Simulation summary

r²SCAN predicts that CuHfTa [P4/nmm, tetragonal] has a field gradient Vzz (Hf) of 3.66 ×10²¹ V/m², a field gradient's asymmetry (Hf) of 0.00, a quadrupole coupling size (Hf) of 298 MHz, a highest NQR line (Hf) of 63.9 MHz, a field gradient Vzz (Ta) of 16.3 ×10²¹ V/m² and a field gradient's asymmetry (Ta) of 0.00.
r²SCAN+rVV10 gives AgIn₅S₄Se₄ [P-42m, tetragonal] a nearest neighbours (In–S) of 2.48 Å, a nearest neighbours (In–Se) of 2.55 Å and a nearest neighbours (Ag–Se) of 2.63 Å.
r²SCAN gives Co₇Si [Fmm2, orthorhombic] a volume of 10.6 Å³/atom.
r²SCAN+rVV10 gives Br₂ClPa [Imm2, orthorhombic] a formation energy of -1.77 eV/atom.
SevenNet-l3i5 (machine-learned potential) predicts that FeIr₂Rh [I-4m2, tetragonal] (P = 4 GPa) (remark: without LO-TO splitting) has a highest zone-center phonon frequency of 184 cm-1.
r²SCAN with spin–orbit coupling predicts that AsBaCdF [P4/nmm, tetragonal] has a undoped conductivity over relaxation time (600 K) of 3.9e-05 ×10¹⁸ per Ω m s and a undoped conductivity over relaxation time (900 K) of 0.0037 ×10¹⁸ per Ω m s.
r²SCAN+U predicts that Mo₂NaO₁₃P₃ [P-1, triclinic] has a mean Bader basin volume (Na) of 10.2 Å³, a mean Bader basin volume (Mo) of 9.8 Å³, a mean Bader basin volume (P) of 2.8 Å³ and a mean Bader basin volume (O) of 16.1 Å³.
HSE gives an Al-site vacancy in chalcopyrite Ga₀.₅Al₀.₅P a transition level above valence band (+3/+1) of 0.68 eV, a transition level below conduction band (+3/+1) of 1.61 eV, a transition level above valence band (+1/-2) of 1.24 eV, a transition level below conduction band (+1/-2) of 1.04 eV, a transition level above valence band (-2/-3) of 1.60 eV and a transition level below conduction band (-2/-3) of 0.68 eV.